- TaNb2Se5 (Cc): r2SCAN+rVV10 volume of the conventional unit cell (Z = 8) 1315 Å³
- V₂PTe₂ (R3̄m): r2SCAN+rVV10 volume of the conventional unit cell (hexagonal axes, 15 atoms) 319.6 Å³
- SrMoTeO6 (P-421m): r2SCAN volume of the conventional unit cell 277.4 Å³, number of atoms in the cell 18, volume per atom 15.41 Å³
- ZrTiSi₂O₈ (P3): PBE volume of the conventional unit cell 238.2 Å³, number of formula units Z 1
- rutile-type RuO₂: MACE-MPA-0 (machine-learned potential) volume of the conventional unit cell 65.84 Å³, number of atoms in the cell 6
- TaAu₃ (I4/mmm): SCAN volume of the conventional unit cell 134.2 Å³, number of atoms in the cell 8, volume per atom 16.77 Å³
- YReFe₁₁ (Imm2): r2SCAN volume of the conventional unit cell 346.3 Å³, number of formula units Z 2, volume per atom 13.32 Å³
- AlNO₄ (P2₁): PBEsol volume of the conventional unit cell 133.2 Å³, number of formula units Z 2
- SnGeS₂Se₂ (C2/m): rev-vdW-DF2 volume of the conventional unit cell 280.2 Å³, number of formula units Z 2, volume per atom 23.35 Å³
- NbMoCN (P3m1): MACE-MPA-0 (machine-learned potential) volume of the conventional unit cell 42.83 Å³, number of atoms in the cell 4
- HfSnO4 (P-421m): PBE volume of the conventional unit cell 152.7 Å³, number of atoms in the cell 12
- Sr₅Ca (Pmmn): PBEsol volume of the conventional unit cell 597.8 Å³, number of atoms in the cell 12